Task: estimate the r2SCAN+U result for trigonal MnO6V2 (P-31m, #162).
Answer: m* of holes parallel to the (001) plane 3.4 m_e and hole mass parallel to the c-axis 3.6 m_e

Q: What does r2SCAN meta-GGA give for RbLiSeF6 (P312)?
A: The m* of holes parallel to the (001) plane is 13 m_e and the hole mass parallel to the c-axis is 33 m_e.

Q: What does r2SCAN meta-GGA give for Li4PtTiO6 (C2)?
A: The hole effective mass mh* at 6° from the (001) normal is 2.4 m_e, the effective mass of holes in the b direction is 4.1 m_e and the mh at 6° to [100] is 4.9 m_e.

Q: What does r2SCAN+rVV10 give for rhombohedral O2Pt (R-3m, #166)?
A: The m* of holes parallel to the (001) plane is 4.0 m_e and the hole mass parallel to the c-axis is 4.8 m_e.

Q: What does r2SCAN+rVV10 give for orthorhombic AcCl8KPb2 (Pmmm, #47)?
A: The hole effective mass along [100] is 1.6 m_e, the effective mass of holes in the b direction is 1.6 m_e and the hole mass parallel to the c-axis is 1.9 m_e.

Task: estimate the r2SCAN+rVV10 result for tetragonal Br4Cl2Fr2Te (I4/mmm, #139).
Answer: m* of holes parallel to the (001) plane 1.0 m_e and hole mass parallel to the c-axis 28 m_e

Task: estimate the r2SCAN+U result for trigonal Cl9Mn2NiTl3 (P-3m1, #164).
Answer: m* of holes parallel to the (001) plane 2.7 m_e and hole mass parallel to the c-axis 34 m_e

Task: estimate the r2SCAN meta-GGA result for monoclinic Be2F6Sr (C2/c, #15).
Answer: hole mass parallel to the c-axis 2.2 m_e, mh* (⊥ bc plane) 44 m_e and effective mass of holes in the b direction 45 m_e

Task: estimate the r2SCAN+U result for triclinic Mn4O24P7 (P-1, #2).
Answer: hole effective mass along [100] 1.5 m_e, hole mass mh at 19° off the b-axis 19 m_e and hole effective mass mh* at 7° from the (001) normal 34 m_e

Q: What does r2SCAN+rVV10 give for C16H21N3 (Cc)?
A: The effective mass of holes in the b direction is 50 m_e.

Task: estimate the r2SCAN+rVV10 result for monoclinic Bi2K3NpTe6 (C2/m, #12).
Answer: hole eff. mass (3° from [101]) 4.8 m_e and effective mass of holes in the b direction 45 m_e

Q: What does r2SCAN+rVV10 give for tetragonal Fr4S5U (I4, #79)?
A: The m* of holes parallel to the (001) plane is 6.3 m_e and the hole mass parallel to the c-axis is 38 m_e.

Q: What does r2SCAN+U give for triclinic MnO8P2Sr (P-1, #2)?
A: The mh at 2° to [100] is 1.6 m_e and the effective mass of holes at 10° to the c-axis is 29 m_e.

Q: What does r2SCAN+rVV10 give for orthorhombic K2P2Sn (Ibam, #72)?
A: The hole mass parallel to the c-axis is 0.88 m_e, the effective mass of holes in the b direction is 2.3 m_e and the hole effective mass along [100] is 13 m_e.

Q: What does r2SCAN meta-GGA give for Bi3O4F (R-3m)?
A: The m* of holes parallel to the (001) plane is 2.2 m_e and the hole mass parallel to the c-axis is 3.4 m_e.

Task: estimate the r2SCAN meta-GGA result for trigonal Al2Ba3O8Zr (P-3m1, #164).
Answer: m* of holes parallel to the (001) plane 4.3 m_e and hole mass parallel to the c-axis 5.0 m_e

Task: estimate the r2SCAN+rVV10 result for orthorhombic As2Cs2Si (Ibam, #72).
Answer: hole mass parallel to the c-axis 0.43 m_e, effective mass of holes in the b direction 1.3 m_e and hole effective mass along [100] 1.6 m_e

Q: What does r2SCAN+U+rVV10 give for triclinic Br6NaTiTl2 (P-1, #2)?
A: The hole mass mh at 11° off the b-axis is 1.8 m_e, the hole effective mass mh* at 15° from the (001) normal is 5.5 m_e and the mh* (11° from a*) is 7.9 m_e.

Q: What does r2SCAN+rVV10 give for rhombohedral CeRb3Se8Tb3 (R-3m, #166)?
A: The m* of holes parallel to the (001) plane is 0.73 m_e and the hole mass parallel to the c-axis is 9.3 m_e.

Task: estimate the r2SCAN+U result for monoclinic CuF9Ni2Rb3 (C2/m, #12).
Answer: hole eff. mass (2° from [10−1]) 22 m_e and effective mass of holes in the b direction 28 m_e

Q: What does r2SCAN+rVV10 give for monoclinic C6H12F6O8S4Sr (C2/c, #15)?
A: The effective mass of holes at 2° to the c-axis is 18 m_e.

Task: estimate the r2SCAN meta-GGA result for orthorhombic N3WY (Ama2, #40).
Answer: hole effective mass along [100] 0.39 m_e, effective mass of holes in the b direction 6.6 m_e and hole mass parallel to the c-axis 9.1 m_e

Q: What does r2SCAN meta-GGA give for GaCr5S8 (Cm)?
A: The effective mass of holes at 8° to the c-axis is 1.9 m_e, the effective mass of holes in the b direction is 2.6 m_e and the mh* (8° from a*) is 3.0 m_e.

Task: estimate the r2SCAN+rVV10 result for monoclinic C12H16O2 (P2_1/c, #14).
Answer: mh* (13° from a*) 2.7 m_e and effective mass of holes in the b direction 20 m_e

Q: What does r2SCAN meta-GGA give for hexagonal AsBBa3O3 (P6_3/mmc, #194)?
A: The m* of holes parallel to the (001) plane is 4.7 m_e and the hole mass parallel to the c-axis is 0.29 m_e.

Task: estimate the r2SCAN+rVV10 result for monoclinic C10H11BrO (P2_1, #4).
Answer: effective mass of holes in the b direction 2.4 m_e, mh at 3° to [100] 5.8 m_e and hole effective mass mh* at 3° from the (001) normal 20 m_e

Q: What does r2SCAN+rVV10 give for monoclinic Ag2K2NpSe4 (C2/m, #12)?
A: The effective mass of holes in the b direction is 0.41 m_e, the mh at 6° to [100] is 3.4 m_e and the hole effective mass mh* at 6° from the (001) normal is 14 m_e.

Task: estimate the r2SCAN meta-GGA result for rhombohedral Bi6MoO12 (R-3, #148).
Answer: m* of holes parallel to the (001) plane 0.87 m_e and hole mass parallel to the c-axis 3.4 m_e

Task: estimate the r2SCAN meta-GGA result for LaP2 (Cc).
Answer: effective mass of holes at 8° to the c-axis 0.70 m_e, effective mass of holes in the b direction 0.97 m_e and mh* (8° from a*) 1.2 m_e

Q: What does r2SCAN+rVV10 give for monoclinic CsRbSSe2Ti (C2/m, #12)?
A: The effective mass of holes at 16° to the c-axis is 3.6 m_e, the mh* (16° from a*) is 5.8 m_e and the effective mass of holes in the b direction is 12 m_e.

Q: What does r2SCAN+rVV10 give for trigonal I6LiNp (P-31m, #162)?
A: The m* of holes parallel to the (001) plane is 2.0 m_e and the hole mass parallel to the c-axis is 13 m_e.

Q: What does r2SCAN meta-GGA give for monoclinic InLi2O4Sc (P2/m, #10)?
A: The m*h (∥ [10−1]) is 1.7 m_e, the m*h (∥ [101]) is 2.4 m_e and the effective mass of holes in the b direction is 2.7 m_e.